Simulation summary

Crystal & Symmetry & Method & Result \\
\hline
La4N2Te2Se & C2/m & r2SCAN+rVV10 & average on-site IFC (La) 145 N/m; average on-site IFC (N) 142 N/m; average on-site IFC (Te) 60 N/m; average on-site IFC (Se) 97 N/m \\
O3RhSm & No. 62 & r²SCAN & average on-site IFC (Sm) 216 N/m; average on-site IFC (Rh) 442 N/m; average on-site IFC (O) 199 N/m \\
ordered Mg0.5Hg0.5S & No. 26 & r²SCAN & average on-site IFC (Mg) 108 N/m; average on-site IFC (Hg) 69 N/m; average on-site IFC (S) 119 N/m \\
NS3Tb3 & No. 62 & r²SCAN & average on-site IFC (Tb) 160 N/m; average on-site IFC (N) 201 N/m; average on-site IFC (S) 106 N/m \\
perovskite F3RbV & - & r2SCAN+U & average on-site IFC (Rb) 49 N/m; average on-site IFC (V) 246 N/m; average on-site IFC (F) 94 N/m \\
LaP2Rh2 & No. 129 & r²SCAN & average on-site IFC (La) 129 N/m; average on-site IFC (Rh) 161 N/m; average on-site IFC (P) 151 N/m \\
Mg4MnSTe4 & No. 82 & r2SCAN+rVV10 & average on-site IFC (Mg) 86 N/m; average on-site IFC (Mn) 94 N/m; average on-site IFC (Te) 98 N/m; average on-site IFC (S) 114 N/m \\
BaBrHO & No. 62 & r²SCAN & average on-site IFC (Ba) 92 N/m; average on-site IFC (O) 328 N/m; average on-site IFC (H) 277 N/m; average on-site IFC (Br) 31 N/m \\
SC16 AsGa & - & r²SCAN & average on-site IFC (Ga) 132 N/m; average on-site IFC (As) 160 N/m \\
O4SeSr & No. 63 & r²SCAN & average on-site IFC (Sr) 107 N/m; average on-site IFC (Se) 975 N/m; average on-site IFC (O) 262 N/m \\
K2O3Pb & No. 36 & r²SCAN & average on-site IFC (K) 43 N/m; average on-site IFC (Pb) 342 N/m; average on-site IFC (O) 130 N/m \\
GaPSZn & No. 160 & r²SCAN & average on-site IFC (Zn) 105 N/m; average on-site IFC (Ga) 178 N/m; average on-site IFC (P) 210 N/m; average on-site IFC (S) 149 N/m \\